DFT-r2SCAN gives LaCeCu2Ge2 (space group P-3m1) a reflectivity for light of wavelength 450 nm of 39 %, a reflectivity for light of wavelength 550 nm of 43 %, a reflectivity for light of wavelength 633 nm of 47 % and a reflectivity for light of wavelength 650 nm of 49 %.
r²SCAN+rVV10 gives La2SnP (space group Cmcm) a reflectivity for light of wavelength 450 nm of 36 %, a reflectivity for light of wavelength 550 nm of 40 %, a reflectivity for light of wavelength 633 nm of 38 % and a reflectivity for light of wavelength 650 nm of 38 %.
DFT-r2SCAN gives Ta2Cr3Ge (space group R-3m) a reflectivity for light of wavelength 450 nm of 56 %, a reflectivity for light of wavelength 550 nm of 59 %, a reflectivity for light of wavelength 633 nm of 59 % and a reflectivity for light of wavelength 650 nm of 59 %.
r²SCAN+U predicts that EuCrAmSnO6 (space group F-43m) has a reflectivity for light of wavelength 450 nm of 17 %, a reflectivity for light of wavelength 550 nm of 16 %, a reflectivity for light of wavelength 633 nm of 15 % and a reflectivity for light of wavelength 650 nm of 14 %.
DFT-r2SCAN gives Sc6P5Cl (space group C2/m) a reflectivity for light of wavelength 450 nm of 37 %, a reflectivity for light of wavelength 550 nm of 35 %, a reflectivity for light of wavelength 633 nm of 33 % and a reflectivity for light of wavelength 650 nm of 32 %.
DFT-r2SCAN gives CaYGa (space group Pnma) a reflectivity for light of wavelength 450 nm of 50 %, a reflectivity for light of wavelength 550 nm of 55 %, a reflectivity for light of wavelength 633 nm of 54 % and a reflectivity for light of wavelength 650 nm of 55 %.
DFT-r2SCAN gives Y3Ni4P4 (space group Immm) a reflectivity for light of wavelength 450 nm of 40 %, a reflectivity for light of wavelength 550 nm of 42 %, a reflectivity for light of wavelength 633 nm of 45 % and a reflectivity for light of wavelength 650 nm of 45 %.
DFT-r2SCAN gives Pd9ZnBi2 (space group P4/mmm) a reflectivity for light of wavelength 450 nm of 64 %, a reflectivity for light of wavelength 550 nm of 68 %, a reflectivity for light of wavelength 633 nm of 65 % and a reflectivity for light of wavelength 650 nm of 65 %.
DFT-r2SCAN predicts that La2Pt5Si (space group Imm2) has a reflectivity for light of wavelength 450 nm of 48 %, a reflectivity for light of wavelength 550 nm of 52 %, a reflectivity for light of wavelength 633 nm of 59 % and a reflectivity for light of wavelength 650 nm of 60 %.
DFT-r2SCAN predicts that Ti3Ni2Al3 (space group P-62m) has a reflectivity for light of wavelength 450 nm of 54 %, a reflectivity for light of wavelength 550 nm of 58 %, a reflectivity for light of wavelength 633 nm of 62 % and a reflectivity for light of wavelength 650 nm of 62 %.
DFT-r2SCAN gives YMg7 (space group I4/mmm) a reflectivity for light of wavelength 450 nm of 75 %, a reflectivity for light of wavelength 550 nm of 75 %, a reflectivity for light of wavelength 633 nm of 75 % and a reflectivity for light of wavelength 650 nm of 75 %.
DFT-r2SCAN predicts that YAgSi (space group Pnma) has a reflectivity for light of wavelength 450 nm of 45 %, a reflectivity for light of wavelength 550 nm of 53 %, a reflectivity for light of wavelength 633 nm of 52 % and a reflectivity for light of wavelength 650 nm of 52 %.